## MnFe5Co2 in Cmm2
DFT (r2SCAN) results
remark: doubtful
unit cell volume (16 atoms): 190.8 Å³
volume per atom: 11.92 Å³

## SnPb3Ge4Si4 in Cm, No. 8
MACE-MPA-0 (machine-learned potential) results
volume of the unit cell: 651.3 Å³
number of formula units Z: 2

## TiCu7 in Fm-3m, No. 225
MS-B86bl results
volume of the conventional unit cell: 391.5 Å³
number of atoms in the cell: 32

## Nb2IrCo3 in P63/mmc, No. 194
r²SCAN+rVV10 results
unit cell volume: 157.8 Å³
number of atoms in the cell: 12